First-principles data

Calculations on SnMgBi₂O₆ [R3] with r2SCAN yield a strongest infrared line of 327 cm-1, a strongest infrared line's intensity of 1766 km/mol, a total infrared intensity of 9078 km/mol and a highest polar longitudinal frequency of 656 cm-1.
With r2SCAN, we obtain for W₂ZnLa₂Ba₂O₁₂ [R-3] a strongest infrared line of 296 cm-1, a strongest infrared line's intensity of 4849 km/mol, a total infrared intensity of 18754 km/mol and a highest polar longitudinal frequency of 842 cm-1.
Calculations on Zn₈Se₇S [F-43m] with r2SCAN yield a strongest infrared line of 205 cm-1, a strongest infrared line's intensity of 1900 km/mol, a total infrared intensity of 3021 km/mol and a highest polar longitudinal frequency of 290 cm-1.
With r²SCAN+rVV10 and r²SCAN, we obtain for hexagonal lanthanum bromide [P6₃/m] a strongest infrared line of 120 cm-1, a strongest infrared line's intensity of 232 km/mol, a total infrared intensity of 565 km/mol and a highest polar longitudinal frequency of 189 cm-1.
Calculations on montroydite (mercuric oxide) [Pnma] with r²SCAN+rVV10 and r²SCAN yield a strongest infrared line of 578 cm-1, a strongest infrared line's intensity of 467 km/mol, a total infrared intensity of 838 km/mol and a highest polar longitudinal frequency of 664 cm-1.
Calculations on Cu2ZrTeSeS [C2/m] with r2SCAN yield a strongest infrared line of 283 cm-1, a strongest infrared line's intensity of 697 km/mol, a total infrared intensity of 1255 km/mol and a highest polar longitudinal frequency of 327 cm-1.
Calculations on CdZn4Se4S [Imm2] with r2SCAN yield a strongest infrared line of 201 cm-1, a strongest infrared line's intensity of 375 km/mol, a total infrared intensity of 1987 km/mol and a highest polar longitudinal frequency of 326 cm-1.
With r2SCAN, we obtain for InGeNbO₆ [P4₂nm] a strongest infrared line of 378 cm-1, a strongest infrared line's intensity of 3235 km/mol, a total infrared intensity of 11442 km/mol and a highest polar longitudinal frequency of 814 cm-1.
With r2SCAN, we obtain for Sr2ZnGe2OS6 [P-421m] a strongest infrared line of 686 cm-1, a strongest infrared line's intensity of 1022 km/mol, a total infrared intensity of 4473 km/mol and a highest polar longitudinal frequency of 703 cm-1.
Calculations on LaB₂O₄Cl [P-1] with r2SCAN yield a strongest infrared line of 1387 cm-1, a strongest infrared line's intensity of 2294 km/mol, a total infrared intensity of 7289 km/mol and a highest polar longitudinal frequency of 1565 cm-1.
With r2SCAN, we obtain for terbium oxysulfide (Tb₂O₂S) [P-3m1] a strongest infrared line of 375 cm-1, a strongest infrared line's intensity of 1768 km/mol, a total infrared intensity of 3617 km/mol and a highest polar longitudinal frequency of 557 cm-1.
With r2SCAN, we obtain for sulvanite-type copper tantalum selenide a strongest infrared line of 280 cm-1, a strongest infrared line's intensity of 172 km/mol, a total infrared intensity of 189 km/mol and a highest polar longitudinal frequency of 284 cm-1.